Computed values

Compound & Space group & Method & Result & experimental value \\
\hline
CaWO4 & I41/a & HSE06+BSE & binding energy of the lowest Q = 0 exciton 1.392 eV; energy of the lowest optically active exciton 4.624 eV; refractive index at 589 nm including excitonic effects 2.061 & refractive index = 1.92 (at 430 nm) \\
SrCaSCl$_{2}$ & P2/m, No. 10 & HSE06+BSE & binding energy of the lowest Q = 0 exciton 0.923 eV; refractive index at 589 nm including excitonic effects 1.965 & - \\